DFT results

tetragonal Bi2 Dy1 I1 O4 [P4/mmm], iron dopant on a dysprosium site by r2SCAN with HSE06 band edges -> unpaired electrons outside 4f shells (charge 0) 5, unpaired electrons outside 4f shells (charge -1) 4